According to PBEsol, quasi-harmonic to first order, BaMn2O9P2 [C2, #5] has a mean linear thermal expansivity at 300 K calculated with the PBEsol functional of 6.8 ppm/°C, an average α_L (PBEsol, 300–1000 K) of 8.0 ppm/°C, a PBEsol Grüneisen parameter γ at 300 K of 0.53 and an isochoric thermal pressure coefficient at 300 K calculated with the PBEsol functional of 1.15 MPa/K.